Calculated properties

PtHg (space group P4/mmm)
functional: rVV10
cell volume V: 37.42 Å³
number of atoms in the cell: 2
volume per atom: 18.71 Å³

CsRbGeOS2 (space group No. 12)
functional: r2SCAN+rVV10
unit cell volume (24 atoms): 702.0 Å³
volume per atom: 29.25 Å³

TiSn9O20 (space group No. 12)
functional: r²SCAN
cell volume V (Z = 2): 715.2 Å³

Au2Ag2Ga (space group C2/c)
functional: PET-OMat-S (machine-learned potential)
cell volume: 353.9 Å³
number of formula units Z: 4

MgZnGe2As4 (space group Pc)
functional: PBEsol
cell volume (16 atoms): 376.0 Å³

LiVO2 (space group No. 186)
functional: r2SCAN+U
conventional cell volume (8 atoms): 77.76 Å³

La2PtTe (space group P63/mmc)
functional: r2SCAN+rVV10
unit cell volume (8 atoms): 247.1 Å³

ZnS (space group No. 156)
functional: PBE
unit cell volume (16 atoms): 322.7 Å³

Hf4CP4 (space group No. 139)
functional: PBEsol
cell volume V (Z = 2): 419.5 Å³
volume per atom: 23.30 Å³

Li2CdSiSeS2Te (space group No. 1)
functional: MACE-MPA-0 (machine-learned potential)
volume of the conventional unit cell (8 atoms): 193.4 Å³

tetragonal AgGaS2
functional: LDA
unit cell volume: 328.2 Å³
number of atoms in the cell: 16

GaAlTe2Se (space group Cmc21)
functional: LDA
unit-cell volume (20 atoms): 511.2 Å³
volume per atom: 25.56 Å³

Hg3Te2I2 (space group No. 199)
functional: r²SCAN
conventional cell volume: 1043 Å³
number of atoms in the cell: 28

B2 ScPd
functional: PET-OMat (a learned potential that was trained on PBE), at its own relaxed structure and not DFT's
cell volume (2 atoms): 36.48 Å³

2H-AuAlO2 (space group No. 194)
functional: PBE
conventional cell volume (8 atoms): 91.76 Å³

Co3Pd (space group No. 44)
functional: PBEsol
unit cell volume: 92.48 Å³
number of atoms in the cell: 8

Mg2CdZn3O6 (space group No. 8)
functional: PBEsol
volume of the conventional unit cell: 298.3 Å³
number of atoms in the cell: 24

Cs3SI (space group No. 62)
functional: r2SCAN+rVV10
conventional cell volume (20 atoms): 955.0 Å³
volume per atom: 47.75 Å³

Zr2Mo (space group No. 69)
functional: HSEsol
cell volume (12 atoms): 239.1 Å³
volume per atom: 19.93 Å³

Ti2TaVGe2 (space group No. 115)
functional: PET-MAD-S 1.6 (machine-learned potential)
unit cell volume: 96.03 Å³
number of atoms in the cell: 6

NaTl2MoF6 (space group No. 225)
functional: r2SCANh
unit cell volume (Z = 4): 634.8 Å³
volume per atom: 15.87 Å³

Pd2Ni2GeSi (space group No. 99)
functional: PBEsol
volume of the unit cell (6 atoms): 77.09 Å³

B2 YZn
functional: PET-MAD-S 1.6 (machine-learned potential)
unit cell volume: 45.43 Å³
number of formula units Z: 1

Li3Ga2 (space group No. 166)
functional: PET-OMAD-S (machine-learned potential)
cell volume (hexagonal axes, 15 atoms): 220.1 Å³